Simulation summary

We ran hybrid DFT (HSE06) on monoclinic Bi$_2$FeO$_6$ in C2/c, #15 and found that its theoretical minimum vertical gap between the valence and conduction bands is 2.01 eV.
When a complex of a Ga monovacancy and a substitutional C impurity at the As site in GaAs is calculated with hybrid DFT (HSE06) (remark: C_As–v_Ga can rearrange into a lower defect; shallow levels aren't counted), the most negative thermodynamically stable charge state is -3 e.
We ran hybrid DFT (HSE06) on monoclinic Rb$_2$NaCo(CN)$_6$ in P2$_1$/c, #14 and found that its theoretical E$_{gap}$ is 6.87 eV.
We ran MS1 on Sc4As2PSe in P4/mmm and found that its formation enthalpy is -1.58 eV/atom.
We ran DFT (r2SCAN) on rhombohedral NaAgCl$_3$ in R$\bar{3}$c, #167 and found that its orbital-resolved DOS at E$_F$ for Ag 4d (eV⁻¹ per Ag atom) is 0.57 and its orbital-resolved DOS at E$_F$ for Cl 3p (eV⁻¹ per Cl atom) is 0.34.
We ran DFT (r2SCAN) on a neutral Er monovacancy in monoclinic Tb$_6$Er$_2$YSc$_3$ in C2/m, #12 (μ_Er at the Er-rich limit) (remark: Another defect let the crystal relax to a form that is 16 meV per atom lower, so the crystal is unstable at 0 K, and these numbers are for the undistorted form) and found that its formation energy of the unrelaxed defect is 1.70 eV and its ΔM$_{tot}$ (excluding 4f moments) is -0.8 μ_B.
When orthorhombic La$_3$Y in Cmmm, #65 is calculated with DFT (r2SCAN), the R at λ = 450 nm is 70 %, the R at λ = 550 nm is 71 %, the R at λ = 633 nm is 69 % and the R at λ = 650 nm is 69 %.
We ran hybrid DFT (HSE06) on tetragonal MgY$_2$ in I4/mmm, #139 (using the MgLa$_2$ cell parameters) and found that its density of electronic states g(E) within roughly 0.2 eV on either side of the Fermi level is 0.938 states/eV per atom, its average Fermi velocity is 2.976 10⁵ m/s, its polycrystalline shear modulus in the Voigt-Reuss-Hill approximation is 24.55 GPa, its Young's modulus (Voigt–Reuss–Hill average) is 55.61 GPa, its elastic stiffness coefficient c$_{11}$ is 42.80 GPa and its elastic stiffness coefficient c$_{12}$ is 15.30 GPa.